Calculated properties

## Fe3GaSn2 (space group P6/mmm)
DFT (r2SCAN) results
unit cell volume (6 atoms): 102.6 Å³

## cubic Co₄AlSi₃ (space group Im3̄m)
DFT (r2SCAN) results
unit cell volume (Z = 2): 169.8 Å³
volume per atom: 10.61 Å³

## KBiSSe (space group R3m)
PET-MAD-S 1.6 (machine-learned potential) results
conventional cell volume (hexagonal axes, Z = 3): 348.3 Å³

## monoclinic La₂YRhO₆ (space group P2₁/c)
DFT (r2SCAN) results
cell volume: 278.4 Å³
number of atoms in the cell: 20

## orthorhombic SrHfO₃ (space group Cmcm)
MACE-MPA-0+D3(BJ) (machine-learned potential) results
unit cell volume (20 atoms): 269.1 Å³

## tetragonal MnFePd₃Ni₃ (space group P4mm)
DFT (PBEsol) results
volume of the unit cell: 99.84 Å³
number of formula units Z: 1

## tetragonal AgHBr₂ (space group I4/mcm)
DFT (LDA) results
unit cell volume: 297.5 Å³
number of formula units Z: 4

## tetragonal GdVO₄ (space group I4₁/amd)
SevenNet-0 (machine-learned potential) results
unit-cell volume (24 atoms): 342.0 Å³

## InAlTe2 (space group I4/mcm)
r2SCAN+rVV10 results
cell volume: 484.8 Å³
number of formula units Z: 4

## monoclinic Ba₂₄BiSc₂₃O₆₀ (space group Pm)
DFT (r2SCAN) results
cell volume V (Z = 1): 1700 Å³

## cubic NaCu₂ (space group Fd3̄m)
DFT (PBEsol) results
volume of the conventional unit cell (24 atoms): 360.2 Å³
volume per atom: 15.01 Å³

## tetragonal WRh (space group P4/nmm)
PET-OMAD-S (machine-learned potential) results
unit cell volume (8 atoms): 117.0 Å³